Simulation summary

Q: What does r2SCAN meta-GGA give for the C_i[0] defect in Al12Ru (space group No. 204) (26 atoms/cell)?
A: The displacement d_max of the most displaced host atom is 0.115 Å.

Q: What does r2SCAN meta-GGA give for the P_i[0] defect in AsGaIn5P5 (space group No. 25) (24 atoms/cell)?
A: The displacement d_max of the most displaced host atom is 0.955 Å.